1. SrK6O4 in P6_3mc: r2SCAN meta-GGA electron DOS effective mass 0.53 m0, CB effective density of states at 300 K 9.8e+18 per cm³, energy offset of the second conduction band from the first 1.75 eV, hole effective mass 22 m0, density-of-states mass m_d* for holes 26 m0, valence band effective density of states N_v at 300 K 3.4e+21 per cm³
2. ZnSi2As2 in I4_1/amd: r2SCAN+rVV10 magnetic moment 0.00 μ_B/atom
3. Fm-3m ZrB12(100) on R-3m GeSb2Te4(0001): r2SCAN+rVV10 minimum interfacial distance 2.28 angstrom, dipole-induced potential shift at the interface -0.38 eV
4. Nb3TiC2Sn2 in P3m1, neutral Ti-on-Nb antisite (site 3 of 3), 32-atom cell, from the pure elements: r2SCAN+SOC (remark: doubtful: it includes the strain energy of another functional's geometry) E_form -0.59 eV
5. LuScB2O6 in R-3: r2SCAN shifted to the HSE06 gap n_⊥c (λ = 589 nm) 1.83, refractive index n_c at 589 nm 1.77
6. Ga2Ge7 in P-3m1: r2SCAN meta-GGA mass density 5.41 g/cm³, decomposition energy ΔE_d (compound minus competing phases) 23 meV atom⁻¹, density of states at the Fermi level 0.09 per eV per atom
7. selenium dioxide in P2_12_12_1: r2SCAN+rVV10 shifted to the HSE06 gap refractive index at 589 nm for light polarized along a 2.09, refractive index along the b axis at 589 nm 1.94, refractive index n_c at 589 nm 2.22 [experimental value: SeO2 (P42/mbc): refractive index = 1.76 (at 589 nm, in the basal plane), refractive index = 1.76 (at 589 nm)]
8. Rh5Ru4 in I4/mmm: r2SCAN meta-GGA unscreened free-electron (Drude) plasma energy 6.25 eV, unscreened plasma energy (minimum over polarisation directions) 6.05 eV, lowest-energy plasmon 9.60 eV, −Re(ε)/Im(ε) at a wavelength of 633 nm 0.87, opaque-surface solar absorptance α_sol 18 %, light transmittance τ_v of a 10 nm layer 8 %
9. Rh5Ba2As4 in Fmmm: r2SCAN meta-GGA Drude plasma frequency 3.01 eV, root mean square (RMS) electron velocity on the Fermi surface 3.77 ×10⁵ m/s, product of resistivity and mean free path 22.8 ×10⁻¹⁶ Ω m², minimum plasma frequency 2.28 eV, ħω_p (max) 3.99 eV, product of bulk resistivity and mean free path (ρ_0λ) along the optimal axis 13.9 ×10⁻¹⁶ Ω m²
10. WMn2Si in P4/mmm: r2SCAN meta-GGA Drude plasma frequency 3.67 eV, root mean square (RMS) electron velocity on the Fermi surface 5.12 ×10⁵ m/s, product of resistivity and mean free path 20.0 ×10⁻¹⁶ Ω m², minimum plasma frequency 3.07 eV, ħω_p (max) 3.93 eV, product of bulk resistivity and mean free path (ρ_0λ) along the optimal axis 17.9 ×10⁻¹⁶ Ω m²
11. TiGeAs in P4/nmm: HISS+SOC electronic density of states near the Fermi level (within about 0.2 eV) 0.304 states/eV per atom
12. Ru2VHf3 in P4/mmm: r2SCAN meta-GGA abs(m_spin) on V (SOC) 2.38 μB